Simulation summary

monoclinic Pb2GeTe3 (space group C2/m) by GGA-PBEsol → cell volume V 369.4 Å³, number of atoms in the cell 12